Calculated properties

Q: What does GGA-PBEsol give for substitutional tantalum on the hafnium site in Y2HfN3 (P-3m1, No. 164) (1/4 substitution)?
A: The average DOS within approximately ±0.4 eV of the Fermi level is 0.219 states/eV per atom.